DFT results

formula  space group  method  ρλ along the worst axis [×10⁻¹⁶ Ω m²]
CaYPd4Sn2  P-6m2  r²SCAN  18.4
Ca6ZnGa3  P21/m  r²SCAN  113